We ran DFT (PBEsol) on Zn4BeS4Te (space group R3m, rhombohedral) and found that its unit-cell volume (hexagonal axes, Z = 3) is 594.3 Å³.
When ZnCdSe2 (space group P-4m2, tetragonal) is calculated with DFT (PBE), the volume of the conventional unit cell is 106.3 Å³ and the number of formula units Z is 1.